[r2SCAN+rVV10] AgAl3As2Te2 (P-4m2, tetragonal): volume of the conventional unit cell (8 atoms) = 210.2 Å³
[r²SCAN] rock salt SnS: volume of the conventional unit cell = 196.1 Å³, number of formula units Z = 4
[MEAM (force field)] Fe14CoNi (I4/mmm, tetragonal): volume of the conventional unit cell (32 atoms) = 374.1 Å³
[GGA-PBEsol] MgS2 (Pa-3): volume of the conventional unit cell = 223.2 Å³, number of atoms in the cell = 12
[GGA-PBE] VW4Si10 (I4/mmm, tetragonal): volume of the conventional unit cell (30 atoms) = 404.8 Å³
[r²SCAN] PbCd3S3Se (R3m, rhombohedral): volume of the conventional unit cell (hexagonal axes) = 685.3 Å³, number of formula units Z = 3
[DFT-LDA] hcp Ru (P63/mmc, hexagonal): volume of the conventional unit cell = 26.17 Å³, number of atoms in the cell = 2
[r2SCAN+U] BaMn3O4 (Cm, monoclinic): volume of the conventional unit cell (16 atoms) = 229.3 Å³
[GGA-PBEsol] Rb3KIn4P4H4 (R3m, rhombohedral): volume of the conventional unit cell (hexagonal axes) = 1143 Å³, number of atoms in the cell = 48, volume per atom = 23.80 Å³
[SevenNet-0 (machine-learned potential)] MgAu2 (Fd-3m): volume of the conventional unit cell = 473.4 Å³, number of atoms in the cell = 24
[HSE] ScB2C2 (I4/mcm, tetragonal): volume of the conventional unit cell (Z = 4) = 180.3 Å³
[GGA-PBEsol] Ag2Zn4AlGaO8 (Amm2, orthorhombic) (remark: doubtful: it relaxed to a cell whose proportions differ from the given one's by over 8%): volume of the conventional unit cell (32 atoms) = 393.7 Å³